Computed values

r2SCAN+U run on triclinic Na₂InVF₆ (P1, No. 1) finished: V atomic magnetic moment μ(V) = 1.53 μB
r²SCAN run on hexagonal Zr₄SiC₂As (P-6m2, No. 187) (remark: metallic, and in good metals electrons carry most of the heat) finished: Pugh's ratio B/G = 1.63, speed of sound (longitudinal) = 6.88 km/s, vt = 4.00 km/s, mean sound velocity vm = 4.44 km/s, Debye temperature θD = 520 K, κ_min = 1.3 W m⁻¹ K⁻¹
HSE06 run on Ag2ZnSiSe4 (I-4), Si vacancy (remark: further charges may be stable) finished: transition level ε(2+/+) measured from the VBM = 0.67 eV, transition level ε(2+/+) measured down from the CBM = 1.30 eV, transition level ε(+/0) measured from the VBM = 0.69 eV, transition level ε(+/0) measured down from the CBM = 1.28 eV
r²SCAN run on Li3CmBi2 (P-3m1) finished: net magnetic moment = 7 μB per formula unit, Js = 0.58 T, electron spin polarisation at εF = 100 %
LDA run on B2 PdAl (Pm-3m) finished: formation energy from the elements = -0.92 eV atom⁻¹; vs expt.: PdAl (phase not stated): formation enthalpy = -39 kcal/mol (298 K)
r²SCAN run on tetragonal Li₃AlAs₂ (I-42d, No. 122) finished: formation energy from the elements = -0.82 eV atom⁻¹
r2SCAN+rVV10 run on interface between Pb(111) and SrO-terminated SrTiO₃(001) (cubic perovskite structure) (remark: this method failed a lab check: a work of adhesion's change between two substrates) finished: ideal work of separation = 0.510 J m-2, work of adhesion (capped at twice the metal surface energy) = 0.512 J m-2, equilibrium wetting angle θeq = 84.2 degrees
r2SCAN+D3(BJ) run on SnCl3F3Si (C2/m) (remark: doubtful) finished: hole conductivity effective mass (directional harmonic mean) = 2.672 mₑ
r2SCAN+rVV10 run on β-uranyl hydroxide finished: average Bader charge of U = 3.09 e, average Bader charge of O = -1.09 e, average Bader charge of H = 0.64 e
HSE06 run on IrSi3As2 (P1) finished: high-frequency dielectric constant = 15.5, refractive index = 3.93, optical anisotropy Δn = 0.225, normal-incidence reflectance below the band gap = 0.353, high-frequency polarizability α∞ = 21.5 Å³ per formula unit
r2SCAN+U run on GdBi3Cr4O12 (Pm) finished: magnetic moment = 0.35 Bohr magnetons per atom
r2SCAN+rVV10 run on Ag2HgSiSe3S (Cm), (110) surface, ending in half a plane of Hg over Se finished: surface energy γ̄ (mean of top and bottom surfaces) = 0.41 J m-2, mean direction-averaged surface stress (tensile positive) = 0.0 N/m
r²SCAN run on Nb3Ge2 (P4/mbm) finished: CIELAB lightness L* = 77, CIELAB a* (+ red, − green) = 3, b* coordinate in CIELAB colour space = 4, metric chroma C*ab = 5
r2SCAN+rVV10 run on triclinic AgMnTe₂ (P1, No. 1) finished: N(EF) with SOC = 0.29 per eV per atom
r²SCAN run on triclinic Gd₃CuO₆ (P-1, No. 2), neutral missing Cu atom (v_Cu), Cu-rich regime finished: E_f (unrelaxed) = 6.09 eV, change in total magnetic moment = 1 μB
HSE06 run on triclinic ordered TiSnTe₁.₅S₀.₅Se₂ (P1, No. 1) finished: calculated band gap = 0.87 eV